r²SCAN predicts that monoclinic Mg3Au3Ga2 (C2/m) has a worst-axis resistivity scaling figure of merit ρ_0 × λ of 11.4 ×10⁻¹⁶ Ω m².
HSE gives YbOSe (P4/nmm) a size of the largest magnetic moment inside any ytterbium atomic sphere of 0.82 μB.
r2SCAN+U predicts that triclinic CaCo3Si4O12 (P1) has an energy above the hull (EAH) of 14 meV per atom and a ρ_calc of 3.94 g/cm3.
r²SCAN gives orthorhombic Sr6Ag3Fe5O10Se4 (C222) a mean atoms-in-molecules (AIM) charge on Ag of 0.21 e, a mean atoms-in-molecules (AIM) charge on Sr of 1.58 e, a mean atoms-in-molecules (AIM) charge on Fe of 1.51 e, a mean atoms-in-molecules (AIM) charge on O of -1.34 e and a mean atoms-in-molecules (AIM) charge on Se of -1.05 e.
r²SCAN predicts that orthorhombic Ca2NbWN5 (Cmc21) has a vibrational Helmholtz energy A_vib at 50 K of 69 meV per atom, a vibrational Helmholtz energy A_vib at 100 K of 68 meV per atom, a vibrational Helmholtz energy A_vib at 200 K of 59 meV per atom, a vibrational Helmholtz energy A_vib at 298 K of 42 meV per atom, a vibrational Helmholtz energy A_vib at 600 K of -44 meV per atom and a vibrational Helmholtz energy A_vib at 1000 K of -214 meV per atom.
r2SCAN+rVV10 gives monoclinic PdGeSe3 (C2/m) an elastic modulus c46 of 2.7 GPa.
GLLB-SC gives hexagonal LiAlO2 (P63/mmc) a harmonic average of the effective mass of holes over crystal directions of 1.360 m₀.
r²SCAN gives monoclinic KLuFeS3 (Cm) a magnetic polarization J of 0.079 T.
r2SCAN+rVV10 predicts that the (116) tetragonal CePd5Ag2 surface (I4/mmm) has a γ_surf of 1.63 J m-2.
r²SCAN predicts that rhombohedral Mg4NiPd3 (R-3m) has a density of states at the Fermi energy of 0.48 per eV per atom.
r2SCAN+U predicts that trigonal Cs2PuCl6 (P-3m1) has an absolute difference between majority- and minority-spin VBM energies of 0.42 eV and an opposite-spin conduction band edge above the CBM of 1.07 eV.
Measurements on Co2CrAl (Heusler, Fm-3m) find a Curie temperature of 334 K. r²SCAN predicts that tetragonal Co2CrAl (P4/mmm) has a Curie temperature T_C of 326 K, a T_MF of 482 K, a Curie–Weiss temperature of 435 K and a total magnon bandwidth W_mag of 574 meV.
r2SCAN+U gives monoclinic Ni3Mn(PO4)4 (Pm) an elastic modulus c44 of 62.6 GPa, an elastic modulus c55 of 59.0 GPa, an elastic modulus c66 of 49.3 GPa, an elastic modulus c15 of -0.5 GPa, an elastic modulus c25 of -1.0 GPa and an elastic modulus c35 of -6.6 GPa.
r²SCAN gives orthorhombic CdSiN2 (Pna21) (temp. 300 K) a phonon frequency below which 50% of the heat is carried of 60 cm⁻¹ and a phonon frequency below which 90% of the heat is carried of 106 cm⁻¹.
r²SCAN gives tetragonal Sr2PtGa4Sn2 (I4/mmm) a shortest Pt–Ga distance of 2.60 Å, a shortest Pt–Sn distance of 2.75 Å and a shortest Sr–Sn distance of 3.33 Å.
r²SCAN predicts that Mn2FeRh3 (P4/mmm) has an average volume per atom of 13.8 Å³ per atom.